First-principles data

With r²SCAN, we obtain for HfS6Sr2Zr (P2_1/c, #14) a conventional cell volume (20 atoms) of 470.0 Å³ and a volume per atom of 23.50 Å³.